Calculated properties

r2SCAN+rVV10 run on BeK2P2 [Pnma] finished: total spin moment = 0.00 μB per formula unit
DFT-PBE run on VNi3N [Pm-3m] (remark: doubtful; another spin order may be lower) finished: total spin moment = 2.69 μB per formula unit